Simulation summary

[r²SCAN+U] MnSiF6 (space group P21/c): atomic volume = 12.3 A^3/atom
[LDA] cubic BN, under biaxial strain of +2% in the (001) plane, other dimensions fixed: CBM effective mass = 0.39 m_0
[PBEsol] RuRh2Al3 (space group P-3m1): near-Fermi-level density of states (DOS, window half-width ≈ 0.4 eV) = 0.208 states/eV per atom, arithmetic mean of the Voigt and Reuss shear moduli = 127.2 GPa, Young's modulus (Voigt–Reuss–Hill average) = 319.3 GPa, maximum phonon frequency at Γ (simulation cell) = 335.7 1/cm, alloy formation enthalpy from the Pm-3m parent compounds RuAl and RhAl = -52.16 meV/atom, Voigt-Reuss-Hill Poisson ratio ν_VRH = 0.255
[optB88-vdW] Sb2SnTe4 (space group No. 166), ultrathin sheet, 1L: cleavage energy E_cl = 0.38 J/m^2